Calculated properties

When tetragonal CaF8Y2 in P4/mmm is calculated with r2SCAN, the electron DOS effective mass is 2.4 m₀, the effective density of states in the conduction band at 300 K is 9e+19 cm⁻³, the energy offset of the second conduction band from the first is 0.23 eV, the effective hole mass is 3.1 m₀, the hole DOS effective mass is 3.2 m₀ and the valence-band effective DOS at 300 K is 1.4e+20 cm⁻³.

When orthorhombic Au4Mg2Y3 in Amm2 is calculated with r2SCAN (remark: metallic, and in good metals electrons carry most of the heat), the bulk/shear modulus ratio is 3.15, the longitudinal elastic wave velocity (v_l) is 3.63 km/s, the shear wave velocity is 1.71 km/s, the mean sound velocity v_m is 1.93 km/s, the Debye characteristic temperature is 205 K and the amorphous limit of the lattice thermal conductivity is 0.50 W m-1 K-1.